[r2SCAN+rVV10] NbMo2Te6 (C2/m): E_above_hull = 91 meV per atom, atomization energy per atom = 4.05 eV atom⁻¹, D(EF) = 0.06 per eV per atom, γ_band = 1.26 mJ/(mol K²), density = 7.29 g/cm³, DFT+SOC formation energy = -0.289 eV atom⁻¹